DFT results

Sr2RuO5 [Pnma] was studied in DFT-r2SCAN, where its cell volume V equals 457.9 Å³, its number of atoms in the cell equals 32 and its volume per atom equals 14.31 Å³.

Within r2SCAN+rVV10, tetragonal ZrS₂ (zirconium disulfide) [I4/m] is found to have a conventional cell volume (24 atoms) of 643.7 Å³ and a volume per atom of 26.82 Å³.